Computed values

SevenNet-0 (machine-learned potential) predicts that β-quartz GeO2 in P6222 has a volume of the conventional unit cell of 150.9 Å³ and a number of formula units Z of 3.

rev-vdW-DF2 predicts that TaWS2Se2 in P3m1 has a volume of the unit cell of 119.7 Å³ and a number of atoms in the cell of 6.

PET-MAD-S 1.6 (machine-learned potential) gives CaCd2S3 in Cmmm a unit-cell volume (12 atoms) of 291.4 Å³.

HSE predicts that CsCuO in I4/mmm has a volume of the conventional unit cell of 600.3 Å³, a number of atoms in the cell of 24 and a volume per atom of 25.01 Å³.

GGA-PBEsol gives In2WO6 in P-31m a volume of the unit cell of 106.4 Å³, a number of formula units Z of 1 and a volume per atom of 11.83 Å³.

EAM (force field) gives Pd6NiAg in P4/mmm a cell volume V (Z = 1) of 116.9 Å³ and a volume per atom of 14.61 Å³.

r²SCAN predicts that Mg3HfTi2Cu6 in Cmmm has a cell volume V (24 atoms) of 367.5 Å³ and a volume per atom of 15.31 Å³.

r²SCAN gives CaAlGa3 in I-4m2 a unit cell volume of 198.1 Å³ and a number of atoms in the cell of 10.

r²SCAN predicts that Lu3Mg3Pt4Bi5 in I-4m2 has a cell volume V (Z = 2) of 743.1 Å³ and a volume per atom of 24.77 Å³.

r²SCAN gives Mn2FeN3 in C2/c a cell volume V of 254.2 Å³ and a number of atoms in the cell of 24.

r²SCAN predicts that Cs3Rb2(SCN)5 in P1 has a conventional cell volume of 525.8 Å³ and a number of atoms in the cell of 20.

r²SCAN+rVV10 gives Ba2CuTcO5 in Pmmm a unit cell volume of 125.7 Å³ and a number of atoms in the cell of 9.

GGA-PBEsol predicts that AlB3N4 in P-4m2 has a volume of the unit cell of 55.16 Å³ and a number of atoms in the cell of 8.

GGA-PBEsol gives reidite (ZrSiO4) in I41/a a cell volume of 235.0 Å³ and a number of formula units Z of 4.

GGA-PBEsol predicts that Na2In2Se3Te in C2 has a volume of the unit cell (16 atoms) of 505.0 Å³ and a volume per atom of 31.56 Å³.

PBE+U gives SrEu2As4 in Fdd2 a unit cell volume (Z = 8) of 1594 Å³.

r²SCAN gives HfIr in Cmcm a volume of the conventional unit cell (16 atoms) of 285.4 Å³ and a volume per atom of 17.84 Å³.

r²SCAN predicts that Cd2Os(CN)6 in P-31m has a unit cell volume (15 atoms) of 231.9 Å³ and a volume per atom of 15.46 Å³.

r²SCAN gives Si9O4N7 in P21 a unit cell volume of 1006 Å³, a number of atoms in the cell of 80 and a volume per atom of 12.58 Å³.

r²SCAN+rVV10 gives MgCdS2 in R-3m a unit cell volume (hexagonal axes) of 225.7 Å³, a number of formula units Z of 3 and a volume per atom of 18.81 Å³.

MACE-MPA-0 (machine-learned potential) predicts that PbCaZr2O6 in Cmmm has a unit cell volume of 283.4 Å³ and a number of formula units Z of 2.

MACE-MPA-0 (machine-learned potential) gives FeCoPt2 in Pmmm a unit-cell volume (Z = 1) of 55.34 Å³.

r²SCAN gives V2MoS8 in Cmm2 a cell volume V of 600.4 Å³ and a number of formula units Z of 2.

GGA-PBE predicts that Heusler YAg2In has a volume of the conventional unit cell (Z = 4) of 344.3 Å³ and a volume per atom of 21.52 Å³.